zirconium ruthenium silicide ZrRu2Si2 in I4/mmm, #139; DFT-PBEsol; ρλ perpendicular to the c-axis: 15.46 10⁻¹⁶ Ω m²; ρλ figure of merit for c-axis transport: 9.989 10⁻¹⁶ Ω m²; Poisson's ratio (Voigt–Reuss–Hill average): 0.318; longitudinal sound velocity v_l (polycrystalline): 6.451 km s⁻¹; transverse elastic wave velocity in the polycrystal: 3.331 km s⁻¹; Debye temperature from elastic constants: 447.2 K
L10 PtPd; SOGGA; ρλ perpendicular to the c-axis: 3.854 10⁻¹⁶ Ω m²; ρλ figure of merit for c-axis transport: 4.148 10⁻¹⁶ Ω m²; total energy with respect to the CuPt structure type: 6.52 meV atom⁻¹
ZrAgPdAl in I-4m2, on the lattice of ZrRhPdAl; DFT-r2SCAN; ρλ perpendicular to the c-axis: 19.40 10⁻¹⁶ Ω m²; ρλ figure of merit for c-axis transport: 26.55 10⁻¹⁶ Ω m²
body-centered cubic Mo, +3% uniaxial strain along [001]; DFT (LDA); ρλ perpendicular to the c-axis: 6.080 10⁻¹⁶ Ω m²; ρλ figure of merit for c-axis transport: 6.105 10⁻¹⁶ Ω m²